Sn2NbTe3SSe2 (Cm) by optB88-vdW => unit cell volume 526.8 Å³, number of atoms in the cell 18
PtLa2O5 (C2/m) by r²SCAN+rVV10 => cell volume (32 atoms) 489.6 Å³
AuAgRbCsSSe (P1) by PET-MAD-S 1.6 (machine-learned potential) => cell volume V (6 atoms) 222.4 Å³, volume per atom 37.07 Å³
VW2Si2 (P4/mbm) by MS-PBEl => conventional cell volume (Z = 2) 138.9 Å³
Mg2CaSb2 (P-3m1) by RPBE => cell volume V (5 atoms) 150.3 Å³
sulvanite NbCu3Te4 (P-43m) by r²SCAN+rVV10 => volume of the unit cell 205.9 Å³, number of formula units Z 1
VZr2HfN4 (P3m1) by GGA-PBEsol => unit cell volume 86.84 Å³, number of atoms in the cell 8, volume per atom 10.85 Å³
WNb3Si2 (C2) by PET-MAD-S 1.6 (machine-learned potential) => unit cell volume 378.3 Å³, number of atoms in the cell 24
Ra2Ba4Au3Sb3 (P-3m1) by r²SCAN+rVV10 => unit-cell volume (Z = 1) 424.1 Å³
InHgO2 (R-3m) by GGA-PBEsol => cell volume V (hexagonal axes) 190.1 Å³, number of formula units Z 3
Bi4Ir4Se3S (R3) by r2SCAN meta-GGA => conventional cell volume (hexagonal axes) 752.5 Å³, number of formula units Z 3
ZnCu3Y4 (P4/mmm) by r2SCAN meta-GGA => volume of the conventional unit cell 169.7 Å³, number of atoms in the cell 8
La5Si3 (I4/mcm) by HSEsol => volume of the conventional unit cell (Z = 4) 869.4 Å³
Sc3Ga5N8 (P3m1) by r2SCAN meta-GGA => unit-cell volume (16 atoms) 200.0 Å³
Bi6AlGa5 (Cm) by GGA-PBE => unit cell volume (24 atoms) 803.6 Å³
Ir3NaB (P6/mmm) by r²SCAN+SOC => unit cell volume (10 atoms) 141.2 Å³
In5RhSc (P4/mmm) by GGA-PBEsol => volume of the unit cell 149.2 Å³, number of formula units Z 1
Mn6FeSnN2 (P4/mmm) by r2SCAN meta-GGA => unit cell volume (10 atoms) 128.9 Å³, volume per atom 12.89 Å³
Ga2BeThSi (I4mm) by r2SCAN meta-GGA => unit cell volume 174.7 Å³, number of atoms in the cell 10
hexagonal gallium(II) telluride (P63/mmc) by optB86b-vdW => unit cell volume (Z = 4) 246.0 Å³
wulfenite (lead(II) molybdate) (I41/a) by r²SCAN+D3 (remark: D3 may have made this false) => unit cell volume (24 atoms) 354.0 Å³, volume per atom 14.75 Å³
Pb2DyNa (I4/mmm) by r2SCAN meta-GGA => unit cell volume 217.9 Å³, number of atoms in the cell 8
V4MnZnK4O14 (P-4) by r²SCAN+U => unit cell volume (24 atoms) 403.4 Å³, volume per atom 16.81 Å³
Rb2InGaAs2O (P1) by GGA-PBEsol => unit-cell volume 179.1 Å³, number of formula units Z 1, volume per atom 25.59 Å³